First-principles data

PET-OMat-S (machine-learned potential) run on Ti2FeCu9 in P4/mmm, #123, at the lattice parameters of Ti2FeNi9 finished: Hill-averaged shear modulus G_H = 46.24 GPa, isotropic Young's modulus in the Voigt–Reuss–Hill (VRH) scheme = 129.5 GPa, C11 = 242.2 GPa, C12 = 204.0 GPa, C13 = 204.0 GPa, C33 = 232.8 GPa
r²SCAN run on BeSnN2 in Pna2_1, #33 finished: energy above hull (E_hull) = 57 meV/atom, energy of cohesion = 4.62 eV/atom, ρ_calc = 5.91 g/cm³, formation energy with SOC = -0.453 eV/atom
HSE06 + SOC run on Ba4Ti3O10 in I4/mmm, #139, holes finished: Seebeck coefficient at 300 K and a carrier concentration of 1e+18 cm⁻³ = 643 uV/K, Seebeck coefficient at 300 K and a carrier concentration of 1e+19 cm⁻³ = 447 uV/K, Seebeck coefficient at 300 K and a carrier concentration of 1e+20 cm⁻³ = 268 uV/K, Seebeck coefficient at 300 K and a carrier concentration of 1e+21 cm⁻³ = 151 uV/K
r²SCAN run on Ge3WN6 in Cm, #8 finished: enthalpy of formation = 0.0 eV/atom
r²SCAN with HSE06 band edges run on Ti5Si3 on InAlP2(001) (remark: this method failed a lab check: a barrier's change between two contacts on one III–V crystal; this method failed a lab check: a barrier's change between two nitrides or other such compounds on Si or Ge) finished: Schottky barrier Φ_n = 1.24 eV, Schottky barrier Φ_p = 0.99 eV
r²SCAN+rVV10 run on ZrN(100) on top of Ag2SiO3(001) finished: smallest cross-interface atomic separation = 2.01 Å, interface dipole potential = -2.08 eV
r²SCAN+rVV10 run on a-C-Si-H (32 at.% Si and 11 at.% H, balance C, density 2.362 g/cm³) (remark: a learned potential made the glass) finished: Cahill minimum lattice thermal conductivity at 300 K = 1.6 W/m-K, high-temperature minimum thermal conductivity (Cahill model) = 2.3 W/m-K, longitudinal speed of sound = 9.55 km s⁻¹, transverse sound velocity = 5.75 km s⁻¹
r²SCAN run on CaLaPd5Sb2 in P4/mmm, #123 finished: imaginary dielectric function ε_2 (interband only) at 3 eV = 9.9, imaginary dielectric function ε_2 (interband only) at 5 eV = 5.7
r²SCAN run on LaGaV2O8 in P-3m1, #164 finished: energy above hull (E_hull) = 52 meV/atom, energy of cohesion = 5.99 eV/atom, ρ_calc = 4.30 g/cm³
r²SCAN shifted to the HSE06 gap run on Ra2Cu2CmNbO8 in P4/mmm, #123 finished: refractive index perpendicular to the c axis at 589 nm = 2.87, refractive index along the c axis at 589 nm = 2.21
r²SCAN+rVV10 run on Ti2TaS6 in P-31m, #162 finished: incompressibility = 45 GPa
GW (G0W0@r²SCAN) run on Sc2O3 in Pbca, #61, (100) in-plane biaxial strain of +2.4% finished: computed electronic band gap = 6.2 eV; vs experimental value: unstrained Sc2O3 (bixbyite, Ia-3): band gap 6.3 eV
r²SCAN run on LaPt4 in I4/mmm finished: enthalpy of formation = -0.6 eV/atom
r²SCAN+rVV10 run on Rb2PtI2Br4 in I4/mmm finished: electric field gradient V_zz at Rb = 0.53 ×10²¹ V/m², asymmetry parameter of the electric field gradient at Rb = 0.00, magnitude of C_Q(Rb) = 1.72 MHz, frequency of the uppermost Rb NQR line = 0.861 MHz, electric field gradient V_zz at I = 81.5 ×10²¹ V/m², asymmetry parameter of the electric field gradient at I = 0.00
r²SCAN+rVV10 run on Ba3Si4P6 in P21/m finished: ρ_calc = 3.77 g/cm³, energy relative to the most stable decomposition products = -1 meV/atom, energy of cohesion = 4.46 eV/atom
PBEsol run on FeCo4Ni4 in I4/mmm, #139 finished: current-weighted MFP at 300 K = 64 nm, current spin polarization (majority spin positive) = 94 %
PBEsol+DMFT run on Fe7Pd in I4/mmm, #139, at the lattice parameters of Fe7Ni finished: largest long-lived d-shell local moment in the paramagnetic state = 1.867 Bohr magnetons, max. d-shell μ_inst = 2.391 Bohr magnetons
r²SCAN run on Ca8InAl2 in Immm, #71 finished: Fermi-level density of states = 0.38 per eV per atom
r²SCAN+rVV10 run on YSbOSe2 in P4/nmm, #129 finished: Q_LSP (−ε′/ε″) at 633 nm = 0.38, solar absorptance of an opaque sample = 49 %, width of the hyperbolic region = 0.54 eV, mean interband ε″ (800–2500 nm) = 34
r²SCAN+U run on NiPd(BO3)2 in R-3, #148 finished: shear elastic modulus = 97.1 GPa, modulus of elasticity = 247 GPa, Poisson's ratio σ = 0.27, ρ_calc = 5.22 g/cm³, B = 174 GPa, universal anisotropy factor A_U = 0.89
MN15-L run on CsNaCd2Sb2 in P-3m1, Bi substituting for Sb, 1 in 8 finished: D(E) averaged from about 0.4 eV below to about 0.4 eV above E_F = 0.122 states/eV per atom
HSE06 + SOC run on YNbPt2Sn2 in Pmn2_1, #31 finished: electrical conductivity per relaxation time σ/τ of the undoped material at 600 K = 0.00083 ×10¹⁸ per Ω m s, electrical conductivity per relaxation time σ/τ of the undoped material at 900 K = 0.029 ×10¹⁸ per Ω m s
HSE06 run on Ca2FePdO6 in P2_1/c, #14 finished: largest magnitude of the magnetisation integrated over one Fe-centred atomic sphere = 3.47 Bohr magnetons
r²SCAN run on MgAl2GeN4 in I-42m, #121 finished: Hill-averaged shear modulus G_H = 109.9 GPa, isotropic Young's modulus in the Voigt–Reuss–Hill (VRH) scheme = 276.4 GPa, C11 = 280.7 GPa, C12 = 135.7 GPa, C13 = 155.7 GPa
WC run on Y3Cu2Ag in P4/mmm, #123 finished: cell volume per atom = 21 A^3/atom
r²SCAN0 run on Bi2Ge3O9 in P6_3/m, #176 finished: computed minimum direct band gap = 5.485 eV
r²SCAN run on MgRuPtIn in P4/mmm finished: enthalpy of formation = -0.3 eV/atom
r²SCAN+rVV10 run on Y2IrTe in R3m finished: visible light transmission (VLT) through a 10 nm film = 38 %, width of the hyperbolic region = 0.00 eV, mean interband ε″ (800–2500 nm) = 7.5
r²SCAN+U run on CuNb2O6 in C2/m, #12 finished: mean-field transition temperature T_MF = 19 K, Weiss temperature = -13 K, width of the magnon spectrum = 12 meV, spin-wave velocity along the fastest direction = 7.8 km s⁻¹, slowest spin-wave velocity v_sw = 0.39 km s⁻¹
r²SCAN run on Y2Pt4AlSn3 in P-4m2, #115 finished: lightness in the CIE L*a*b* color space = 70, color coordinate a* = 6, b* (CIELAB color) = 1, chroma C* = 6
HSE06 run on amorphous InGaZnO4, interstitial Au (remark: this method missed its lab check; a learned potential made the glass) finished: standard deviation of the vertical +2 → +1 trap level above the valence band edge, taken over sites = 0.25 eV, standard deviation of the vertical 0 → +1 trap level above the valence band edge, taken over sites = 0.24 eV, standard deviation of the vertical -1 → 0 trap level above the valence band edge, taken over sites = 0.17 eV
r²SCAN run on HfZrGeC in P-6m2, #187 finished: density of states at the Fermi level with spin-orbit coupling = 0.35 per eV per atom